Simulation summary

Within PBEsol+U, HfVF6 (Fm-3m) (remark: without LO-TO splitting) is found to have a maximum zone-center phonon frequency (no LO-TO splitting) of 650 1/cm.
Within PET-OMAD-S+D3(BJ) (machine-learned potential), chalcopyrite ZnGeSb2 (I-42d) (remark: without LO-TO splitting) is found to have a maximum zone-center phonon frequency (no LO-TO splitting) of 231 1/cm.